Calculated properties

monoclinic Ta3V2S8 (C2/m)
functional: AM05
remark: another spin order may be lower
total magnetic moment: 2.48 μB per formula unit

Co5Ni3B4 (Amm2)
functional: DFT-PBEsol
remark: other calculations of this phase find no net moment
total magnetic moment: 4.12 μB per formula unit

NpTe2 (P4/nmm)
functional: WC
total magnetic moment: 3.97 μB per formula unit

trigonal K2PdC2 (P-3m1)
functional: DFT-HSE06
total magnetic moment: 0.00 μB per formula unit

hexagonal GdNiAl (P-62m)
functional: DFT-r2SCAN
total magnetic moment: 7.35 μB per formula unit

triclinic FeCr3(PO4)6 (P1)
functional: r2SCAN+U
total magnetic moment: 8.00 μB per formula unit

monoclinic K3Eu2TaO6 (C2/m)
functional: DFT-PBE
total magnetic moment: 14.00 μB per formula unit

PrNi2Bi2 (P4/nmm)
functional: r2SCAN+rVV10
remark: 4f moments left out
total magnetic moment: 0.00 μB per formula unit

trigonal HfSeS (P3m1)
functional: DFT-r2SCAN
total magnetic moment: 0.00 μB per formula unit

rhombohedral AgCrSSe (R3m)
functional: PBEsol+U
remark: another spin order may be lower
total magnetic moment: 3.0 μB per formula unit

rhombohedral RbPd3AsTe3 (R3m)
functional: r2SCAN+rVV10
total magnetic moment: 0.00 μB per formula unit

AuSn5As4 (I4/mmm)
functional: r2SCAN+rVV10
total magnetic moment: 0.00 μB per formula unit

Co3Sn3As4 (Im-3m)
functional: r2SCAN+rVV10
total magnetic moment: 2.48 μB per formula unit

trigonal TlMnVF6 (P321)
functional: PBE+U
remark: another spin order may be lower
total magnetic moment: 7.00 μB per formula unit

L12 ScPt3 (Pm-3m)
functional: AM05
total magnetic moment: 0.00 μB per formula unit

Fe2NiGaN (P4/mmm)
functional: DFT (LDA)
remark: other calculations of this phase find no net moment
total magnetic moment: 3.12 μB per formula unit

trigonal Sb4AsSe7 (P-3m1)
functional: rev-vdW-DF2
total magnetic moment: 0.00 μB per formula unit

InGa3VSb5 (R3m)
functional: WC
remark: another spin order may be lower
total magnetic moment: 2.09 μB per formula unit

orthorhombic RbBiMo2O8 (rubidium bismuth molybdate) (Pccm)
functional: DFT-r2SCAN
total magnetic moment: 0.00 μB per formula unit

tetragonal Mn3B (I4/mcm)
functional: DFT-r2SCAN
total magnetic moment: 0.00 μB per formula unit

tetragonal Ca5Zn4V6O24 (I4_122)
functional: r2SCAN+U
total magnetic moment: 0.00 μB per formula unit

HfMo2 (Fd-3m)
functional: vdW-DF-cx
total magnetic moment: 0.00 μB per formula unit

tetragonal Na2CoSnSe4 (I-4)
functional: DFT-r2SCAN
total magnetic moment: 0.00 μB per formula unit

CaAg11Al (C2/m)
functional: DFT-r2SCAN
total magnetic moment: 0.00 μB per formula unit